Simulation summary

Task: estimate the PBEsol+U result for a neutral Se vacancy in NpOSe [P4/nmm] (24-atom cell).
Answer: net spin magnetisation per cell 26 μB and maximum atom-resolved spin moment 3.391 μB

Q: What does r²SCAN+rVV10 give for Fe₂TaTe₃ [#11] (for T = 600 K) (remark: metallic, and in good metals electrons carry most of the heat; the lattice part leaves out scattering by electrons, so may be too high)?
A: The lattice thermal conductivity (κ_l) along [100] is 0.74 W/(m K), the lattice thermal conductivity κ_l in the b direction is 1.8 W/(m K) and the lattice thermal conductivity κ_l in the c direction is 1.2 W/(m K).